Computed values

Cs<sub>3</sub>Na<sub>3</sub>MgBr<sub>8</sub> (cesium sodium magnesium bromide) in R-3m, rhombohedral; r²SCAN+rVV10 shifted to the HSE06 gap; threshold energy for direct absorption of 1 per micrometer 5.14 eV; computed offset of the absorption onset above the band gap 0.03 eV; threshold energy for direct absorption of 10 per micrometer 6.23 eV; direct contribution to the absorption coefficient at 589 nm 0.00 per μm; limiting efficiency of a 0.5-micrometre-thick solar cell based on the direct absorption spectrum 0.0 %
Sn<sub>3</sub>O<sub>2</sub>F<sub>2</sub> in Pnma, orthorhombic; r²SCAN+rVV10 shifted to the HSE06 gap; threshold energy for direct absorption of 1 per micrometer 3.08 eV; computed offset of the absorption onset above the band gap 0.14 eV; threshold energy for direct absorption of 10 per micrometer 3.32 eV; direct contribution to the absorption coefficient at 589 nm 0.00 per μm; limiting efficiency of a 0.5-micrometre-thick solar cell based on the direct absorption spectrum 3.6 %
Ca<sub>3</sub>PbCl<sub>8</sub> (calcium lead chloride) in R-3m, rhombohedral; r²SCAN shifted to the HSE06 gap + SOC; threshold energy for direct absorption of 1 per micrometer 4.74 eV; computed offset of the absorption onset above the band gap 0.28 eV; threshold energy for direct absorption of 10 per micrometer 4.74 eV; direct contribution to the absorption coefficient at 589 nm 0.00 per μm; limiting efficiency of a 0.5-micrometre-thick solar cell based on the direct absorption spectrum 0.0 %
Ba<sub>2</sub>SiO<sub>4</sub> in Pnma, orthorhombic; r²SCAN shifted to the HSE06 gap; threshold energy for direct absorption of 1 per micrometer 5.11 eV; computed offset of the absorption onset above the band gap 0.56 eV; threshold energy for direct absorption of 10 per micrometer 6.66 eV; direct contribution to the absorption coefficient at 589 nm 0.00 per μm; limiting efficiency of a 0.5-micrometre-thick solar cell based on the direct absorption spectrum 0.0 %
BaMg3(CO3)4 in R32; r²SCAN shifted to the HSE06 gap; threshold energy for direct absorption of 1 per micrometer 7.07 eV; computed offset of the absorption onset above the band gap 0.26 eV; threshold energy for direct absorption of 10 per micrometer 8.18 eV; direct contribution to the absorption coefficient at 589 nm 0.00 per μm; limiting efficiency of a 0.5-micrometre-thick solar cell based on the direct absorption spectrum 0.0 %
CsPHS3 in Cm; r²SCAN+rVV10 shifted to the HSE06 gap; threshold energy for direct absorption of 1 per micrometer 3.86 eV; computed offset of the absorption onset above the band gap 0.92 eV; threshold energy for direct absorption of 10 per micrometer 4.46 eV; direct contribution to the absorption coefficient at 589 nm 0.00 per μm; limiting efficiency of a 0.5-micrometre-thick solar cell based on the direct absorption spectrum 0.4 %
BaZnH<sub>4</sub> (barium zinc hydride) in I4<sub>1</sub>/amd, tetragonal; r²SCAN shifted to the HSE06 gap; threshold energy for direct absorption of 1 per micrometer 4.00 eV; computed offset of the absorption onset above the band gap 1.07 eV; threshold energy for direct absorption of 10 per micrometer 4.40 eV; direct contribution to the absorption coefficient at 589 nm 0.00 per μm; limiting efficiency of a 0.5-micrometre-thick solar cell based on the direct absorption spectrum 0.3 %
C<sub>24</sub>H<sub>20</sub>Mn<sub>3</sub>N<sub>10</sub>O<sub>10</sub> in P-1, triclinic; r²SCAN+rVV10 shifted to the HSE06 gap; threshold energy for direct absorption of 1 per micrometer 3.01 eV; computed offset of the absorption onset above the band gap 0.08 eV; threshold energy for direct absorption of 10 per micrometer 4.88 eV; direct contribution to the absorption coefficient at 589 nm 0.00 per μm; limiting efficiency of a 0.5-micrometre-thick solar cell based on the direct absorption spectrum 4.3 %
PaI<sub>3</sub>Br in C2/m, monoclinic; r²SCAN+rVV10 shifted to the HSE06 gap; threshold energy for direct absorption of 1 per micrometer 3.18 eV; computed offset of the absorption onset above the band gap 0.42 eV; threshold energy for direct absorption of 10 per micrometer 4.47 eV; direct contribution to the absorption coefficient at 589 nm 0.00 per μm; limiting efficiency of a 0.5-micrometre-thick solar cell based on the direct absorption spectrum 1.4 %
stibivanite (VSb<sub>2</sub>O<sub>5</sub>) in C2/c, monoclinic; r²SCAN+U shifted to the HSE06 gap; threshold energy for direct absorption of 1 per micrometer 3.69 eV; computed offset of the absorption onset above the band gap 0.13 eV; threshold energy for direct absorption of 10 per micrometer 4.72 eV; direct contribution to the absorption coefficient at 589 nm 0.00 per μm; limiting efficiency of a 0.5-micrometre-thick solar cell based on the direct absorption spectrum 0.6 %
BaLaF5 in C2/c; r²SCAN shifted to the HSE06 gap; threshold energy for direct absorption of 1 per micrometer 9.39 eV; computed offset of the absorption onset above the band gap 0.12 eV; threshold energy for direct absorption of 10 per micrometer 9.52 eV; direct contribution to the absorption coefficient at 589 nm 0.00 per μm; limiting efficiency of a 0.5-micrometre-thick solar cell based on the direct absorption spectrum 0.0 %
behierite (TaBO<sub>4</sub>); r²SCAN shifted to the HSE06 gap; threshold energy for direct absorption of 1 per micrometer 5.43 eV; computed offset of the absorption onset above the band gap 0.18 eV; threshold energy for direct absorption of 10 per micrometer 5.75 eV; direct contribution to the absorption coefficient at 589 nm 0.00 per μm; limiting efficiency of a 0.5-micrometre-thick solar cell based on the direct absorption spectrum 0.0 %
Mg<sub>3</sub>In<sub>2</sub>Cl<sub>8</sub> (magnesium indium chloride) in C2/m, monoclinic; r²SCAN+rVV10 shifted to the HSE06 gap; threshold energy for direct absorption of 1 per micrometer 4.56 eV; computed offset of the absorption onset above the band gap 0.21 eV; threshold energy for direct absorption of 10 per micrometer 4.59 eV; direct contribution to the absorption coefficient at 589 nm 0.00 per μm; limiting efficiency of a 0.5-micrometre-thick solar cell based on the direct absorption spectrum 0.0 %
Ba<sub>2</sub>P<sub>6</sub>O<sub>17</sub> in P2<sub>1</sub>/c, monoclinic; r²SCAN shifted to the HSE06 gap; threshold energy for direct absorption of 1 per micrometer 7.87 eV; computed offset of the absorption onset above the band gap 0.80 eV; threshold energy for direct absorption of 10 per micrometer 8.80 eV; direct contribution to the absorption coefficient at 589 nm 0.00 per μm; limiting efficiency of a 0.5-micrometre-thick solar cell based on the direct absorption spectrum 0.0 %
GaCuI<sub>3</sub>Cl in P1, triclinic; r²SCAN+rVV10 shifted to the HSE06 gap; threshold energy for direct absorption of 1 per micrometer 3.19 eV; computed offset of the absorption onset above the band gap 0.04 eV; threshold energy for direct absorption of 10 per micrometer 3.42 eV; direct contribution to the absorption coefficient at 589 nm 0.00 per μm; limiting efficiency of a 0.5-micrometre-thick solar cell based on the direct absorption spectrum 2.8 %
YLaO<sub>2</sub>Br<sub>2</sub> in P4mm, tetragonal; r²SCAN+rVV10 shifted to the HSE06 gap; threshold energy for direct absorption of 1 per micrometer 5.74 eV; computed offset of the absorption onset above the band gap 0.39 eV; threshold energy for direct absorption of 10 per micrometer 6.36 eV; direct contribution to the absorption coefficient at 589 nm 0.00 per μm; limiting efficiency of a 0.5-micrometre-thick solar cell based on the direct absorption spectrum 0.0 %
C5NCl5 in Pc; r²SCAN+rVV10 shifted to the HSE06 gap; threshold energy for direct absorption of 1 per micrometer 4.42 eV; computed offset of the absorption onset above the band gap 0.08 eV; threshold energy for direct absorption of 10 per micrometer 4.49 eV; direct contribution to the absorption coefficient at 589 nm 0.00 per μm; limiting efficiency of a 0.5-micrometre-thick solar cell based on the direct absorption spectrum 0.0 %
CoScO<sub>3</sub> (cobalt scandium oxide) in Pnma, orthorhombic; r²SCAN+U shifted to the HSE06 gap; threshold energy for direct absorption of 1 per micrometer 3.57 eV; computed offset of the absorption onset above the band gap 0.21 eV; threshold energy for direct absorption of 10 per micrometer 3.78 eV; direct contribution to the absorption coefficient at 589 nm 0.00 per μm; limiting efficiency of a 0.5-micrometre-thick solar cell based on the direct absorption spectrum 1.1 %
FrAtCl<sub>2</sub> in R-3m, rhombohedral; r²SCAN shifted to the HSE06 gap + SOC; threshold energy for direct absorption of 1 per micrometer 3.04 eV; computed offset of the absorption onset above the band gap 0.37 eV; threshold energy for direct absorption of 10 per micrometer 5.22 eV; direct contribution to the absorption coefficient at 589 nm 0.00 per μm; limiting efficiency of a 0.5-micrometre-thick solar cell based on the direct absorption spectrum 3.6 %
NaAu(CN<sub>3</sub>S<sub>2</sub>)<sub>2</sub>·3H<sub>2</sub>O in P-1, triclinic; r²SCAN+rVV10 shifted to the HSE06 gap; threshold energy for direct absorption of 1 per micrometer 3.28 eV; computed offset of the absorption onset above the band gap 0.46 eV; threshold energy for direct absorption of 10 per micrometer 3.47 eV; direct contribution to the absorption coefficient at 589 nm 0.00 per μm; limiting efficiency of a 0.5-micrometre-thick solar cell based on the direct absorption spectrum 2.0 %
Ga<sub>2</sub>Cs<sub>2</sub>Sb<sub>2</sub>O<sub>7</sub> in P-3m1, trigonal; r²SCAN shifted to the HSE06 gap; threshold energy for direct absorption of 1 per micrometer 4.76 eV; computed offset of the absorption onset above the band gap 0.10 eV; threshold energy for direct absorption of 10 per micrometer 4.84 eV; direct contribution to the absorption coefficient at 589 nm 0.00 per μm; limiting efficiency of a 0.5-micrometre-thick solar cell based on the direct absorption spectrum 0.0 %
Li3CrH2O2 in Cmmm; r²SCAN shifted to the HSE06 gap; threshold energy for direct absorption of 1 per micrometer 4.60 eV; computed offset of the absorption onset above the band gap 0.37 eV; threshold energy for direct absorption of 10 per micrometer 5.00 eV; direct contribution to the absorption coefficient at 589 nm 0.00 per μm; limiting efficiency of a 0.5-micrometre-thick solar cell based on the direct absorption spectrum 0.0 %
Cs2Ag2CaCl6 in C2/m; r²SCAN+rVV10 shifted to the HSE06 gap; threshold energy for direct absorption of 1 per micrometer 4.67 eV; computed offset of the absorption onset above the band gap 0.25 eV; threshold energy for direct absorption of 10 per micrometer 5.44 eV; direct contribution to the absorption coefficient at 589 nm 0.00 per μm; limiting efficiency of a 0.5-micrometre-thick solar cell based on the direct absorption spectrum 0.0 %
Cs<sub>4</sub>NpS<sub>4</sub> (cesium neptunium sulfide) in I-42m, tetragonal; r²SCAN+rVV10 shifted to the HSE06 gap; threshold energy for direct absorption of 1 per micrometer 2.96 eV; computed offset of the absorption onset above the band gap 0.03 eV; threshold energy for direct absorption of 10 per micrometer 3.46 eV; direct contribution to the absorption coefficient at 589 nm 0.00 per μm; limiting efficiency of a 0.5-micrometre-thick solar cell based on the direct absorption spectrum 3.8 %
N-Nb<sub>2</sub>O<sub>5</sub> in C2/m, monoclinic; r²SCAN shifted to the HSE06 gap; threshold energy for direct absorption of 1 per micrometer 4.20 eV; computed offset of the absorption onset above the band gap 1.15 eV; threshold energy for direct absorption of 10 per micrometer 4.57 eV; direct contribution to the absorption coefficient at 589 nm 0.00 per μm; limiting efficiency of a 0.5-micrometre-thick solar cell based on the direct absorption spectrum 0.1 %
beta-V2O5 in P21/m; r²SCAN+rVV10 shifted to the HSE06 gap; threshold energy for direct absorption of 1 per micrometer 3.21 eV; computed offset of the absorption onset above the band gap 0.32 eV; threshold energy for direct absorption of 10 per micrometer 3.36 eV; direct contribution to the absorption coefficient at 589 nm 0.00 per μm; limiting efficiency of a 0.5-micrometre-thick solar cell based on the direct absorption spectrum 2.4 %
CsNaHfF6 in P-31c; r²SCAN shifted to the HSE06 gap; threshold energy for direct absorption of 1 per micrometer 9.28 eV; computed offset of the absorption onset above the band gap 0.31 eV; threshold energy for direct absorption of 10 per micrometer 9.93 eV; direct contribution to the absorption coefficient at 589 nm 0.00 per μm; limiting efficiency of a 0.5-micrometre-thick solar cell based on the direct absorption spectrum 0.0 %
Nd<sub>6</sub>Si<sub>4</sub>S<sub>17</sub> in P-1, triclinic; r²SCAN shifted to the HSE06 gap (remark: 4f levels left out); threshold energy for direct absorption of 1 per micrometer 3.58 eV; computed offset of the absorption onset above the band gap 0.15 eV; threshold energy for direct absorption of 10 per micrometer 3.99 eV; direct contribution to the absorption coefficient at 589 nm 0.00 per μm; limiting efficiency of a 0.5-micrometre-thick solar cell based on the direct absorption spectrum 1.0 %
MgVBr<sub>4</sub> (magnesium vanadium bromide) in P2/m, monoclinic; r²SCAN+U+rVV10 shifted to the HSE06 gap; threshold energy for direct absorption of 1 per micrometer 4.49 eV; computed offset of the absorption onset above the band gap 0.15 eV; threshold energy for direct absorption of 10 per micrometer 5.67 eV; direct contribution to the absorption coefficient at 589 nm 0.00 per μm; limiting efficiency of a 0.5-micrometre-thick solar cell based on the direct absorption spectrum 0.0 %
orthorhombic perovskite CeBaO<sub>3</sub> in Pnma, orthorhombic; r²SCAN shifted to the HSE06 gap; threshold energy for direct absorption of 1 per micrometer 4.43 eV; computed offset of the absorption onset above the band gap 0.30 eV; threshold energy for direct absorption of 10 per micrometer 4.63 eV; direct contribution to the absorption coefficient at 589 nm 0.00 per μm; limiting efficiency of a 0.5-micrometre-thick solar cell based on the direct absorption spectrum 0.0 %
FrTl<sub>2</sub>F<sub>7</sub> (francium thallium fluoride) in Cmmm, orthorhombic; r²SCAN shifted to the HSE06 gap + SOC; threshold energy for direct absorption of 1 per micrometer 4.04 eV; computed offset of the absorption onset above the band gap 0.51 eV; threshold energy for direct absorption of 10 per micrometer 5.04 eV; direct contribution to the absorption coefficient at 589 nm 0.00 per μm; limiting efficiency of a 0.5-micrometre-thick solar cell based on the direct absorption spectrum 0.0 %
Cs5I4Cl in Immm; r²SCAN+rVV10 shifted to the HSE06 gap; threshold energy for direct absorption of 1 per micrometer 5.02 eV; computed offset of the absorption onset above the band gap 0.05 eV; threshold energy for direct absorption of 10 per micrometer 5.47 eV; direct contribution to the absorption coefficient at 589 nm 0.00 per μm; limiting efficiency of a 0.5-micrometre-thick solar cell based on the direct absorption spectrum 0.0 %